Calculated properties

Q: What does r2SCAN+rVV10 give for Sb3Te2Se2 (C2/m)?
A: The total magnetic moment per formula unit is 0.00 μB.

Task: estimate the DFT (r2SCAN) result for CrCo4Ni (P4/mmm).
Answer: total spin moment per formula unit 7.48 μB

Q: What does r2SCAN+U give for BaVF4 (Cmcm)?
A: The total magnetic moment per formula unit is 0.00 μB.

Q: What does optPBE-vdW give for CrCo5Ga4 (P4/mmm)?
A: The total magnetic moment per formula unit is 3.64 μB.